{"formula": "Rh6MoNa4Sb6", "sg": "No. 229", "xc": "a learned potential, quasi-harmonic to first order, at constant pressure, on a structure that the potential relaxed and DFT didn't", "heat capacity at constant pressure at 300 K by a learned potential [J/(mol K)]": 408}
{"formula": "CuYbAs", "sg": "No. 194", "xc": "PET-OMat, quasi-harmonic to first order, at constant pressure (on a structure that the potential relaxed and DFT didn't)", "heat capacity at constant pressure at 300 K by a learned potential [J/(mol K)]": 71.4}
{"formula": "Pd2LuLi", "sg": "No. 225", "xc": "a learned potential, quasi-harmonic to first order, at constant pressure, on a structure that the potential relaxed and DFT didn't", "heat capacity at constant pressure at 300 K by a learned potential [J/(mol K)]": 95.6}
{"formula": "TcLaSi3", "sg": "No. 107", "xc": "PET-MAD, quasi-harmonic to first order, at constant pressure, on a structure that the potential relaxed and DFT didn't", "heat capacity at constant pressure at 300 K by a learned potential [J/(mol K)]": 114.5}
{"formula": "PrNi2As2", "sg": "P4/nmm", "xc": "a learned potential, quasi-harmonic to first order, at constant pressure, on a structure that the potential relaxed and DFT didn't", "heat capacity at constant pressure at 300 K by a learned potential [J/(mol K)]": 120.5}
{"formula": "Mo2MnO7", "sg": "No. 148", "xc": "PET-OMat, quasi-harmonic to first order, at constant pressure (on a structure that the potential relaxed and DFT didn't)", "heat capacity at constant pressure at 300 K by a learned potential [J/(mol K)]": 193}
{"formula": "Tl5Hg2Rh2Pr", "sg": "No. 38", "xc": "a learned potential, quasi-harmonic to first order, at constant pressure, on a structure that the potential relaxed and DFT didn't", "heat capacity at constant pressure at 300 K by a learned potential [J/(mol K)]": 258}
{"formula": "PbTl2Sb", "sg": "No. 129", "xc": "PET-OMat, quasi-harmonic to first order, at constant pressure, on a structure that the potential relaxed and DFT didn't", "heat capacity at constant pressure at 300 K by a learned potential [J/(mol K)]": 106.8}
{"formula": "TiZr2Hf", "sg": "No. 187", "xc": "PET-OMAD, quasi-harmonic to first order, at constant pressure (on a structure that the potential relaxed and DFT didn't)", "heat capacity at constant pressure at 300 K by a learned potential [J/(mol K)]": 96.8}
{"formula": "Cu2Ge2SiAs4", "sg": "No. 119", "xc": "a learned potential, quasi-harmonic to first order, at constant pressure, on a structure that the potential relaxed and DFT didn't", "heat capacity at constant pressure at 300 K by a learned potential [J/(mol K)]": 207.0}
{"formula": "Zr5Si3B", "sg": "No. 193", "xc": "a learned potential, quasi-harmonic to first order, at constant pressure, on a structure that the potential relaxed and DFT didn't", "heat capacity at constant pressure at 300 K by a learned potential [J/(mol K)]": 198.9}
{"formula": "MnCdOF2", "sg": "No. 9", "xc": "a learned potential, quasi-harmonic to first order, at constant pressure, on a structure that the potential relaxed and DFT didn't", "heat capacity at constant pressure at 300 K by a learned potential [J/(mol K)]": 108.5}
{"formula": "SnNb4HfC4", "sg": "No. 166", "xc": "PET-OMAD, quasi-harmonic to first order, at constant pressure (on a structure that the potential relaxed and DFT didn't)", "heat capacity at constant pressure at 300 K by a learned potential [J/(mol K)]": 198}
{"formula": "Pd7Yb4Ge6", "sg": "No. 229", "xc": "a learned potential, quasi-harmonic to first order, at constant pressure, on a structure that the potential relaxed and DFT didn't", "heat capacity at constant pressure at 300 K by a learned potential [J/(mol K)]": 416}
{"formula": "Ga2Tm3Ge3", "sg": "No. 63", "xc": "a learned potential, quasi-harmonic to first order, at constant pressure, on a structure that the potential relaxed and DFT didn't", "heat capacity at constant pressure at 300 K by a learned potential [J/(mol K)]": 196.0}
{"formula": "In4Hg3", "sg": "No. 220", "xc": "a learned potential, quasi-harmonic to first order, at constant pressure, on a structure that the potential relaxed and DFT didn't", "heat capacity at constant pressure at 300 K by a learned potential [J/(mol K)]": 183.4}
{"formula": "ZnSO2", "sg": "No. 2", "xc": "PET-MAD, quasi-harmonic to first order, at constant pressure (on a structure that the potential relaxed and DFT didn't)", "heat capacity at constant pressure at 300 K by a learned potential [J/(mol K)]": 72.0}
{"formula": "Au2CaBaGe2", "sg": "No. 164", "xc": "PET-OMat, quasi-harmonic to first order, at constant pressure (on a structure that the potential relaxed and DFT didn't)", "heat capacity at constant pressure at 300 K by a learned potential [J/(mol K)]": 149.4}
{"formula": "ZrAs", "sg": "Fm-3m", "xc": "PET-OMat, quasi-harmonic to first order, at constant pressure (on a structure that the potential relaxed and DFT didn't)", "heat capacity at constant pressure at 300 K by a learned potential [J/(mol K)]": 49.0}
{"formula": "Cu4MgP2", "sg": "No. 136", "xc": "a learned potential, quasi-harmonic to first order, at constant pressure, on a structure that the potential relaxed and DFT didn't", "heat capacity at constant pressure at 300 K by a learned potential [J/(mol K)]": 168.0}
{"formula": "Dy2Si2As", "sg": "P63/mmc", "xc": "PET-OMat, quasi-harmonic to first order, at constant pressure (on a structure that the potential relaxed and DFT didn't)", "heat capacity at constant pressure at 300 K by a learned potential [J/(mol K)]": 118.5}
{"formula": "BeAuSc", "sg": "No. 62", "xc": "a learned potential, quasi-harmonic to first order, at constant pressure, on a structure that the potential relaxed and DFT didn't", "heat capacity at constant pressure at 300 K by a learned potential [J/(mol K)]": 67.5}
{"formula": "Al11Mo", "sg": "No. 162", "xc": "a learned potential, quasi-harmonic to first order, at constant pressure, on a structure that the potential relaxed and DFT didn't", "heat capacity at constant pressure at 300 K by a learned potential [J/(mol K)]": 280}
{"formula": "zircon-type thorium orthosilicate (ThSiO4)", "xc": "PET-MAD, quasi-harmonic to first order, at constant pressure (on a structure that the potential relaxed and DFT didn't)", "heat capacity at constant pressure at 300 K by a learned potential [J/(mol K)]": 106.8}
{"formula": "HgK2SiSe4", "sg": "No. 121", "xc": "PET-OMAD, quasi-harmonic to first order, at constant pressure (on a structure that the potential relaxed and DFT didn't)", "heat capacity at constant pressure at 300 K by a learned potential [J/(mol K)]": 196.0}
{"formula": "UCr2O6", "sg": "No. 162", "xc": "PET-OMat, quasi-harmonic to first order, at constant pressure (on a structure that the potential relaxed and DFT didn't)", "heat capacity at constant pressure at 300 K by a learned potential [J/(mol K)]": 175.5}
{"formula": "Pd5SrP3", "sg": "No. 63", "xc": "a learned potential, quasi-harmonic to first order, at constant pressure, on a structure that the potential relaxed and DFT didn't", "heat capacity at constant pressure at 300 K by a learned potential [J/(mol K)]": 213.3}
{"formula": "TiBa2OF6", "sg": "No. 9", "xc": "a learned potential, quasi-harmonic to first order, at constant pressure, on a structure that the potential relaxed and DFT didn't", "heat capacity at constant pressure at 300 K by a learned potential [J/(mol K)]": 218}
{"formula": "AlU3O12H6", "sg": "No. 148", "xc": "PET-OMat, quasi-harmonic to first order, at constant pressure, on a structure that the potential relaxed and DFT didn't", "heat capacity at constant pressure at 300 K by a learned potential [J/(mol K)]": 372}
{"formula": "Cd4Pt4Pd", "sg": "No. 139", "xc": "a learned potential, quasi-harmonic to first order, at constant pressure, on a structure that the potential relaxed and DFT didn't", "heat capacity at constant pressure at 300 K by a learned potential [J/(mol K)]": 224.1}
{"formula": "ZnCd2Rh5B2", "sg": "No. 127", "xc": "a learned potential, quasi-harmonic to first order, at constant pressure, on a structure that the potential relaxed and DFT didn't", "heat capacity at constant pressure at 300 K by a learned potential [J/(mol K)]": 227}
{"formula": "Y3MgO", "sg": "Pm-3m", "xc": "PET-OMat, quasi-harmonic to first order, at constant pressure, on a structure that the potential relaxed and DFT didn't", "heat capacity at constant pressure at 300 K by a learned potential [J/(mol K)]": 118.0}